Compound  Space group  Functional  Remark  Result
hexagonal CsMnF3  P63/mmc  r²SCAN+rVV10  -  unit-cell volume (30 atoms) 496.2 Å³
tetragonal Ga3AlAs4 (gallium aluminum arsenide)  No. 115  r²SCAN+D3(BJ)  -  unit-cell volume 179.7 Å³; number of formula units Z 1; volume per atom 22.46 Å³
BaCaMn2O6  P4/mmm  LDA  not the ground state  unit-cell volume 106.8 Å³; number of formula units Z 1; volume per atom 10.68 Å³
cubic intermetallic RuZn  No. 221  SevenNet-l3i5 (machine-learned potential)  -  unit-cell volume (2 atoms) 28.22 Å³